First-principles data

orthorhombic Mg2TlSbN4 in No. 31 was studied in SevenNet-l3i5+D3(BJ) (machine-learned potential), where its unit-cell volume (16 atoms) equals 229.4 Å³.